Computed values

GaIn₃Sb₄Se₄Te₈ in Pm / rev-vdW-DF2 / cell volume: 592.0 Å³ / number of formula units Z: 1
PbS₂Se₂Sn₂Zn in P2/m / PBEsol / cell volume (Z = 1): 191.0 Å³